* tetragonal ScVO4 (101)/tetragonal Ga2AsP (001) [zincblende (100)]: r²SCAN+rVV10 with HSE06 band edges valence-band offset (ScVO4 minus Ga2AsP) -3.52 eV, conduction-band offset (ScVO4 minus Ga2AsP) -1.14 eV